When tetragonal Zn$_{2}$Cu$_{9}$Ca (I4$_{1}$/amd, #141) is calculated with DFT-r2SCAN, the energy above the ground-state hull is 25 meV per atom, the atomisation energy per atom is 3.42 eV per atom, the total density of states (TDOS) at E$_{F}$ is 0.31 per eV per atom, the γ$_{band}$ is 8.6 mJ/(mol K²) and the density is 7.56 g/cm^3.